MgCoGe (No. 129)
functional: r2SCAN
remark: the magnetic order is undecided
highest magnetic moment on any atom: 0.36 Bohr magnetons
μ$_{0M}$: 0.00 T
abs(P(E$_F$)): 0.00 %
energy of the lowest non-ferromagnetic order relative to the ferromagnetic state: -1 meV per magnetic atom

Sr$_2$RhCu$_2$ (No. 71)
functional: r2SCAN
elastic tensor component C$_{11}$: 114 GPa
elastic tensor component C$_{12}$: 54.2 GPa
elastic tensor component C$_{13}$: 30.3 GPa
elastic tensor component C$_{22}$: 86.2 GPa
elastic tensor component C$_{23}$: 31.5 GPa
elastic tensor component C$_{33}$: 77.3 GPa

K$_3$Al(PO$_4$)$_2$ (No. 12)
functional: r2SCAN
hull distance: 2 meV/atom
cohesion energy: 5.17 eV per atom
D$_{calc}$: 3.10 g/cm^3

Hg$_3$F$_2$ (No. 43)
functional: HSE06
remark: relaxed again to a b axis 12% longer than its try's
highest zone-centre vibrational wavenumber from HSE06, excluding the LO shift: 320 cm-1
dS/dΩ of the strongest Raman line with ω > 50 cm⁻¹ (HSE06): 3288.5 10⁻⁹ per cm and steradian
HSE06-calculated total Raman efficiency S$_{tot}$ for shifts above 50 cm⁻¹ without LO lines: 4354.4 10⁻⁹ per cm and steradian
area of the most intense Raman band as a percentage of the total spectral area (HSE06): 76 %
ω of the strongest Raman mode in HSE06: 134 cm-1

YSc$_2$Ag$_3$ (No. 123)
functional: r2SCAN
reflectance (λ = 450 nm): 37 %
reflectance (λ = 550 nm): 37 %
reflectance (λ = 633 nm): 47 %
reflectance (λ = 650 nm): 49 %

LiPbAuSe$_2$ (No. 13)
functional: r2SCAN+rVV10
minimum Au–Se interatomic distance: 2.42 angstrom
minimum Li–Se interatomic distance: 2.72 angstrom
minimum Pb–Se interatomic distance: 2.97 angstrom

AuAsO4 (I-4)
functional: r2SCAN
elastic tensor component C$_{11}$: 193 GPa
elastic tensor component C$_{12}$: -35.0 GPa
elastic tensor component C$_{13}$: 42.6 GPa
elastic tensor component C$_{33}$: 61.0 GPa
elastic tensor component C$_{44}$: 31.1 GPa
elastic tensor component C$_{66}$: 27.7 GPa

ordered Hg$_{0.25}$Zn$_{0.75}$S$_{0.75}$Se$_{0.25}$ (No. 156)
functional: LDA
average volume per atom: 20.9 Å3/atom

ordered LiMg$_{0.5}$Cd$_{0.5}$N (No. 160), cell parameters taken from Li$_2$MgZnN$_2$
functional: HSE06
electron effective mass: 0.25 m_e

Co$_6$ZnGa$_5$ (No. 65)
functional: r2SCAN
bulk modulus K: 165 GPa

Y$_3$MoO$_6$ (No. 148), 600 K
functional: r2SCAN+U
lattice contribution to the thermal conductivity along a within one grain of size 100 nm: 5.0 W/m·K
κ$_L$ ∥ b (within one 100 nm grain): 5.0 W/m·K
lattice thermal conductivity along the c axis within a single 100 nm grain: 4.1 W/m·K

Cs2KNpO5 (Immm)
functional: r2SCAN
m$_h$* (∥ c): 2.3 m_e
hole effective mass along the a axis: 3.4 m_e
hole effective mass along [010]: 4.1 m_e

EuTaO4 (P2/c), at 600 K
functional: r2SCAN
κ$_{ph}$: 3.8 W/m·K
κ$_{lat}$ without phonon-isotope scattering: 3.8 W/m·K
κ$_{lat}$ (grain size 100 nm): 3.0 W/m·K
thermal diffusivity α (lattice only): 1.3 mm²/s
heat capacity at constant volume (C$_v$): 3.03 MJ/(m³ K)
specific-heat-weighted anharmonic phonon linewidth in percent of frequency: 3.9

La2NiRh (P21/m)
functional: r2SCAN
n(Rh 4d) per atom summed over filled states: 8.4
occupied Rh 4d band centre relative to E$_F$: -2.48 eV

CdAlBiTe (R3m)
functional: Boltzmann equation in r2SCAN+rVV10
relative coherence contribution to the lattice thermal conductivity at 300 K (BTE, r2SCAN): 1.00 %
ratio of κ$_L$ in the most conductive direction to that in the least conductive at 300 K (Boltzmann transport, r²SCAN): 1.13
r2SCAN BTE phonon thermal conductivity κ$_{ph}$ in the direction of poorest heat conduction at 300 K: 5.76 W/m·K
mean relative spectral width of the phonon modes at 300 K from Boltzmann transport theory at the r²SCAN level: 1.10 %
directionally averaged lattice thermal conductivity κ$_L$ at 300 K from the r2SCAN phonon BTE: 6.25 W/m·K

YBO$_3$ (No. 167), 300 K
functional: r2SCAN
lattice contribution to the thermal conductivity along a within one grain of size 100 nm: 5.0 W/m·K
κ$_L$ ∥ b (within one 100 nm grain): 5.0 W/m·K
lattice thermal conductivity along the c axis within a single 100 nm grain: 4.4 W/m·K

LaCuZnP2 (P3m1), electrons
functional: HSE06 + spin-orbit coupling
absolute Seebeck coefficient S(T = 600 K) at doping level N = 1e+18 cm⁻³: -404 μV/K
absolute Seebeck coefficient S(T = 600 K) at doping level N = 1e+19 cm⁻³: -371 μV/K
absolute Seebeck coefficient S(T = 600 K) at doping level N = 1e+20 cm⁻³: -188 μV/K
absolute Seebeck coefficient S(T = 600 K) at doping level N = 1e+21 cm⁻³: -66 μV/K

MgHgO2 (R-3m)
functional: an independent-particle absorption spectrum (r2SCAN, shifted to HSE06's gap)
theoretical energy of the absorption threshold above the fundamental gap: 0.70 eV
optical anisotropy Δn (589 nm): 0.388
refractive index n (λ = 589 nm): 2.26

B2 IrAl(2 1 1) surface
functional: PBEsol
γ$_{surf}$: 2.41 J/m^2

ordered GeS$_{1.75}$Te$_{0.25}$ (No. 6), cell parameters taken from Hf$_4$S$_7$Te
functional: rVV10
lowest ω$_{opt}$(Γ) (< 0 if imaginary): -28.99 cm-1

Hf$_4$AgZn (No. 123)
functional: r2SCAN
formation energy: -0.15 eV per atom

TiNi$_3$PtAl (No. 139)
functional: r2SCAN
magnetic moment: 0.00 Bohr magnetons per atom

Ca5MnS6 (C2/m)
functional: HSE06
theoretical smallest valence-to-conduction band separation at the same k-point: 3.46 eV

ZrPd3 (I4/mmm)
functional: PBEsol
lowest ω$_{opt}$(Γ) (< 0 if imaginary): 141.1 cm-1
phonon resistivity ρ$_{ph}$ perpendicular to c at T = 300 K: 10.35 μΩ·cm
phonon resistivity ρ$_{ph}$ parallel to c at T = 300 K: 9.221 μΩ·cm
electron-phonon coupling constant λ: 0.152
electron mean free path (EMFP) at 300 K: 18.08 nm

NbMnPd$_2$ (No. 123)
functional: r2SCAN
elastic tensor component C$_{11}$: 212 GPa
elastic tensor component C$_{12}$: 126 GPa
elastic tensor component C$_{13}$: 130 GPa
elastic tensor component C$_{33}$: 289 GPa
elastic tensor component C$_{44}$: 107 GPa
elastic tensor component C$_{66}$: 112 GPa

TaO$_2$ (No. 88), 300 K
functional: r2SCAN
lattice contribution to the thermal conductivity along a within one grain of size 100 nm: 4.9 W/m·K
κ$_L$ ∥ b (within one 100 nm grain): 4.9 W/m·K
lattice thermal conductivity along the c axis within a single 100 nm grain: 7.4 W/m·K

LaScGa$_2$ (No. 123), +0.5% [001] uniaxial strain
functional: r2SCAN
mean transverse strain ε$_{trans}$: -0.167 %

TaIrSi (No. 11)
functional: r2SCAN
CIELAB lightness: 78
a*: -1
CIELAB b* (+ yellow, − blue): 2
CIE 1976 a,b chroma: 2

Fe3Pt4Ag (P4/mmm)
functional: r2SCAN + spin-orbit coupling
magnetic anisotropy energy density: 4.87 MJ/m³
magneto-crystalline anisotropy energy E$_{MCA}$: 1.2 meV per magnetic atom
anisotropy field B$_a$: 11 T
magnetic hardness parameter κ: 2.23
BH_max limit: 244 kJ/m³
μ₀M_spin: 1.11 T

PuSnOSe$_2$ (No. 129)
functional: r2SCAN+rVV10
minimum Pu–O interatomic distance: 2.33 angstrom
minimum Sn–Se interatomic distance: 2.70 angstrom

ScIrB4 (Pbam), 193Ir Mössbauer spectrum
functional: r2SCAN
δ$_{IS}$ (Ir, rel. to Ir metal): 0.02 mm/s

Cu$_2$HgGeTe$_2$Se$_2$ (No. 42)
functional: r2SCAN+rVV10
CIELAB lightness: 64
a*: 0.00
CIELAB b* (+ yellow, − blue): 0.00
CIE 1976 a,b chroma: 0.00